Crystal	Symmetry	Method	Plasma frequency [eV]	Rms Fermi velocity [×10⁵ m/s]	Resistivity times mean free path [×10⁻¹⁶ Ω m²]	Lowest plasma frequency [eV]	Highest plasma frequency [eV]	Resistivity times mean free path along best axis [×10⁻¹⁶ Ω m²]
RuLaSi	P4/nmm, #129	DFT-r2SCAN	3.56	3.75	15.5	3.37	3.92	12.5